DFT results

[MS1] CsNaHgSe2 (I-4m2): cell volume (10 atoms) = 315.4 Å³